DFT results

- SnGeVO6 (P42nm): r2SCAN+U and HSE06 static dielectric constant 28
- AgBSe2 (Cc): DFT (PBEsol) static dielectric constant 10
- rhombohedral LiScPb2O6 (R3, #146): DFT (PBEsol) (remark: doubtful) static dielectric constant 19
- triclinic (O2)BiF6 (P-1, #2): r2SCAN+rVV10 and HSE06 static dielectric constant 8
- tetragonal Na2Ca2AsP (P-4m2, #115): DFT (r2SCAN) static dielectric constant 9
- montroydite (HgO) (Pnma, #62): r2SCAN and r2SCAN+rVV10 static dielectric constant 11; vs measured: static permittivity = 9.4 (yellow, 298 K, at 100 kHz)
- BiN2F5 (Immm): r2SCAN and r2SCAN+rVV10 static dielectric constant 5
- triclinic NaErP2S6 (P-1, #2): DFT (r2SCAN) static dielectric constant 10
- 4H-ZnS (P6_3mc, #186), +2% uniaxial strain along [0001]: DFT (PBEsol) static dielectric constant 9; vs measured: unstrained ZnS (sphalerite, F-43m): static permittivity = 8.3 (at 10^12 Hz)
- hexagonal La3ZnAlS7 (P6_3, #173): DFT (r2SCAN) static dielectric constant 15
- Sc2V3O8 (P-1): PBEsol+U static dielectric constant 22
- Cs2Rb2Li2BiSb (Pm): DFT (PBEsol) (remark: doubtful) static dielectric constant 12
- monoclinic NH4Ni(HCO2)Cl2 (C2/c, #15): r2SCAN+U+rVV10 and HSE06 static dielectric constant 5
- monoclinic C7H3KN2O6 (C2/c, #15): r2SCAN and r2SCAN+rVV10 static dielectric constant 4
- orthorhombic K2Na2MgZn3P4 (Fmm2, #42): DFT (r2SCAN) static dielectric constant 14
- V2F7 (C2/c): r2SCAN+U and HSE06 static dielectric constant 7